We ran r2SCAN meta-GGA on Nb3AuC2 (space group P63/mmc) and found that its bare Drude plasma energy is 3.67 eV, its minimum Drude plasma frequency over polarization directions is 3.51 eV, its position of the lowest plasmon resonance is 17.31 eV, its localized surface plasmon resonance quality factor −ε$_{1}$/ε$_{2}$ at 633 nm is 0.34, its solar absorptivity of the opaque material is 39 % and its fraction of daylight transmitted by a 10-nm-thick film is 23 %.

We ran HSE06 hybrid DFT on monoclinic Li$_{2}$GeSe$_{3}$ (space group No. 9) and found that its calculated smallest direct gap is 2.21 eV and its bandgap calculated with spin–orbit coupling (SOC) is 2.15 eV.

When orthorhombic Sc$_{2}$MnRh$_{3}$ (space group No. 65) is calculated with r2SCAN meta-GGA, the ΔE$_{f}$ is -0.89 eV atom⁻¹.

We ran r2SCAN+rVV10 on the (110) surface of Cd6InSb4I3 (space group Fm-3m) (remark: perhaps lowered by a distortion) and found that its specific surface energy is 0.23 J/m^2.

We ran r2SCAN with HSE06 band edges on substitutional Fe on the Sn site (FeSn) in orthorhombic ZnSn$_{2}$O$_{5}$ (space group No. 63) (growth conditions giving the lowest defect formation energy) (remark: further charges may be stable) and found that its formation energy ΔE$_{f}$ with the Fermi level at the center of the bandgap is 0.92 eV.

We ran r2SCAN meta-GGA on TaAl2 (space group Cmcm) and found that its V$_{zz}$(Ta) is -23.7 ×10²¹ V/m², its η$_{Q}$(Ta) is 0.63, its size of the Ta NMR quadrupolar coupling C$_{Q}$ is 1818 MHz and its frequency of the uppermost Ta NQR line is 373 MHz.

We ran r2SCAN+rVV10 shifted to the HSE06 gap on triclinic C$_{8}$H$_{8}$DyNO$_{9}$ (space group No. 2) and found that its index of refraction at 15° to the a-axis for a wavelength of 589 nm is 1.53, its refractive index at 589 nm for light polarized at 53° to b is 1.84 and its principal index of refraction at λ = 589 nm with vibration direction 33° from c is 1.87.

When the tetragonal Rh$_{3}$Sn (100) surface (space group No. 139) (thickness t = 5.9 Å) is calculated with SevenNet-l3i5 (machine-learned potential), the specific surface energy is 1.56 J/m^2.

We ran r2SCAN+U shifted to the HSE06 gap on monoclinic Ca$_{3}$Fe$_{3}$(AsO$_{4}$)$_{4}$ (space group No. 14) and found that its energy at which direct absorption first reaches 1 per micrometre is 3.99 eV, its calculated onset–gap separation (E$_{onset}$ − E$_{gap}$) is 0.93 eV, its energy at which direct absorption first reaches 10 per micrometre is 5.75 eV, its absorption coefficient at 589 nm from direct transitions is 0.00 per μm and its photovoltaic efficiency limit of a 0.5 μm film from direct optical transitions is 0.2 %.

When tetragonal BaIr$_{2}$GaGe (space group No. 129) is calculated with r2SCAN meta-GGA, the resistivity–mean free path product along the worst axis is 23.8 ×10⁻¹⁶ Ω m².

When chalcopyrite copper indium sulfide is calculated with SOGGA, the lowest optical-branch frequency at the BZ center (negative for an imaginary mode) is 69.78 1/cm.

When tetragonal AuIn$_{2}$ (space group No. 140) is calculated with HSE06 hybrid DFT (remark: doubtful), the average DOS within approximately ±0.4 eV of the Fermi level is 0.287 states/eV per atom.

We ran DFT (PBEsol) on SrHfO3 (space group Cmcm) (+3% biaxial strain in the (010) plane) and found that its E$_{strain}$ is 22.01 meV/atom and its mean biaxial stress (tension positive) is 8.671 GPa.

When Ca4Cu3Ag3Ga2 (space group R-3m) (1 + 1 superlattice) is calculated with r2SCAN+SOC (remark: doubtful: it includes the strain energy of another functional's geometry), the ΔE$_{f}$ is -0.26 eV atom⁻¹.

We ran r2SCAN+rVV10 on triclinic C$_{16}$H$_{17}$NO$_{5}$ (space group No. 2) and found that its density of states effective mass for electrons is 4.4 m_e, its effective density of states at the conduction band edge at 300 K is 2.3e+20 per cm³, its splitting between the lowest and second-lowest conduction bands is 0.02 eV, its effective hole mass is 11 m_e, its valence-band density-of-states effective mass is 7.3 m_e and its N$_{v}$ at 300 K is 4.9e+20 per cm³.

When cubic TiNbCrMn (space group No. 216) is calculated with r2SCAN meta-GGA, the mean Bader charge on titanium atoms is 1.16 e, the mean Bader charge on niobium atoms is 0.31 e, the mean Bader charge on chromium atoms is -0.46 e and the mean Bader charge on manganese atoms is -1.01 e.